Simulation summary

HSE gives Y2SiMoO8 in C2 a theoretical largest energy gap near the Fermi level of 3.695 eV and a theoretical energy separation between the highest filled and lowest empty states of 3.695 eV.